Calculated properties

| Formula | Space group | Functional | Quadrupole coupling size (V) [MHz] | Highest NQR line (V) [MHz] | Field gradient Vzz (W) [×10²¹ V/m²] | Field gradient's asymmetry (W) |
|---|---|---|---|---|---|---|
| Zr-V-W compound ZrVW | Imma, No. 74 | r2SCAN | 2.90 | 0.621 | 4.98 | 0.82 |